Within r2SCAN+rVV10 with HSE06 band edges, a Te$_{\mathrm{Sb}}$ center in Ca$_2$AuSb (calcium gold antimonide) (Fm-3m) is found to have an E(0/+1) - E$_{VBM}$ of 0.36 eV and an E$_{CBM}$ - E(0/+1) of 0.00 eV.